Calculations on WC-type tantalum mononitride with PET-OMAD-S (machine-learned potential) yield a conventional cell volume of 21.26 Å³, a number of formula units Z of 1 and a volume per atom of 10.63 Å³.
Calculations on CaNi27Si26 [Pm-3m] with DFT-r2SCAN yield a conventional cell volume (Z = 1) of 604.8 Å³.
With r2SCAN+rVV10, we obtain for CaPbTeBr₂ [P2/m] a conventional cell volume of 336.9 Å³, a number of formula units Z of 2 and a volume per atom of 33.69 Å³.
Calculations on PbCdI₄ [P3m1] with r2SCAN+rVV10 yield a conventional cell volume (6 atoms) of 233.0 Å³.
Calculations on TiHfCN [R3m] with DFT-PBEsol yield a conventional cell volume (hexagonal axes, Z = 3) of 129.0 Å³.
Calculations on Y2CI2 [R-3m] with PET-OMAD-S+D3(BJ) (machine-learned potential) yield a conventional cell volume (hexagonal axes, 15 atoms) of 369.1 Å³.
With DFT-r2SCAN, we obtain for CuAgZnTiS₄ [I4̄] a conventional cell volume of 323.5 Å³ and a number of formula units Z of 2.
With optB88-vdW, we obtain for VCrNi₈ [P4/m] a conventional cell volume of 109.5 Å³ and a number of atoms in the cell of 10.
Calculations on Gd₂Ag₃Cd₈ [I4̄2m] with PBE+U yield a conventional cell volume (52 atoms) of 1213 Å³.
Calculations on indium(III) antimonide (InSb) [P6̄m2] with DFT-HSE06 yield a conventional cell volume (2 atoms) of 53.98 Å³.
With DFT-PBEsol, we obtain for NbCr₃ [Immm] a conventional cell volume of 102.4 Å³ and a number of atoms in the cell of 8.
Calculations on Cu₂Co₃O₄ [Pca2₁] with r2SCAN+U yield a conventional cell volume of 866.9 Å³, a number of atoms in the cell of 72 and a volume per atom of 12.04 Å³.